Simulation summary

At the r2SCAN+rVV10 level, M-GdNbO4 (22-1) covered by orthorhombic Ba2ZnAs2 (110), coincidence cell 2 shows a work of interfacial separation of 0.720 J/m^2, a shortest film–substrate distance of 2.64 Å and an interfacial dipole energy of -1.14 eV. At the r2SCAN+rVV10 level, hexagonal NbSe2 (0001) covered by MAX-phase V2GaC (0001) shows a work of interfacial separation of 2.81 J/m^2, a shortest film–substrate distance of 2.38 Å and a contact potential difference Φ(V2GaC) − Φ(NbSe2) of -1.01 eV. According to r2SCAN+rVV10, monoclinic Ga2O3 (100) covered by rhombohedral AgScO2 (0001) has a work of interfacial separation of 0.756 J/m^2, a shortest film–substrate distance of 2.30 Å and an interfacial dipole energy of -0.251 eV. According to r2SCAN+rVV10, P4/mmm FePt(100) on R-3m SrSn2As2(0001) has a work of interfacial separation of 2.12 J/m^2, a shortest film–substrate distance of 2.62 Å and a contact potential difference Φ(FePt) − Φ(SrSn2As2) of 0.87 eV. According to r2SCAN+rVV10, P63/mmc RhTe(10-10) on Pm-3m BaSnO3(110) (remark: this method failed a lab check: work of separation) has a work of interfacial separation of 0.81 J/m^2. According to r2SCAN+rVV10, tetragonal CuAl2 (110) covered by hexagonal NbAu2 (10-10) has a work of interfacial separation of 3.48 J/m^2, a shortest film–substrate distance of 2.62 Å and a contact potential difference Φ(NbAu2) − Φ(CuAl2) of -0.490 eV. At the r2SCAN+rVV10 level, orthorhombic Sr2Si (001) covered by hexagonal C (0001) (remark: this method failed a lab check: work of separation) shows a work of interfacial separation of 0.58 J/m^2. At the r2SCAN+rVV10 level, tetragonal CoPt (001) covered by tetragonal CuAl2 (211) shows a work of interfacial separation of 4.13 J/m^2, a shortest film–substrate distance of 2.43 Å and a contact potential difference Φ(CuAl2) − Φ(CoPt) of -0.974 eV. At the r2SCAN+rVV10 level, cubic BeSe (110) covered by monoclinic Bi2O3 (010), coincidence cell 2 shows a work of interfacial separation of 0.796 J/m^2, a shortest film–substrate distance of 1.49 Å and an interfacial dipole energy of -1.65 eV. At the r2SCAN+rVV10 level, orthorhombic Sr3Sn2O7 (100) covered by tetragonal PbTiO3 (100) shows a work of interfacial separation of 2.93 J/m^2, a shortest film–substrate distance of 1.91 Å and an interfacial dipole energy of 1.88 eV. At the r2SCAN+rVV10 level, Pd(111) on MoC(10−10) (tungsten carbide structure) shows a work of separation (WoS) of 4.57 J/m^2, an effective work of adhesion min(W_sep, 2γ_metal) of 3.78 J/m^2, a Young contact angle θ_Y of 0 ° and an equilibrium interfacial distance d_0 of 1.72 Å. At the r2SCAN+rVV10 level, polar orthorhombic ZrO2 (100) covered by TiSi2 (010) (Cmcm) (remark: this method failed a lab check: work of separation) shows a work of interfacial separation of 2.49 J/m^2. At the r2SCAN+rVV10 level, hexagonal WN (0001) covered by orthorhombic Ag3Sn (021) shows a work of interfacial separation of 3.59 J/m^2, a shortest film–substrate distance of 2.87 Å and a contact potential difference Φ(Ag3Sn) − Φ(WN) of -0.828 eV. At the r2SCAN+rVV10 level, the interface between Au (001) and LaAlO3 (10−14) (remark: this method failed a lab check: a work of adhesion's change between two substrates) shows a work of separation (WoS) of 0.94 J/m^2, an effective work of adhesion min(W_sep, 2γ_metal) of 0.94 J/m^2 and a Young contact angle θ_Y of 109 °. According to r2SCAN+rVV10, cubic GaAs (110) covered by B1 CdO (100) has a work of interfacial separation of 0.707 J/m^2 and a shortest film–substrate distance of 1.86 Å. At the r2SCAN+rVV10 level, the interface between Os (0001) and Ta2C (0001) shows a work of separation (WoS) of 6.37 J/m^2, an effective work of adhesion min(W_sep, 2γ_metal) of 6.37 J/m^2, a Young contact angle θ_Y of 41.7 ° and an equilibrium interfacial distance d_0 of 2.33 Å.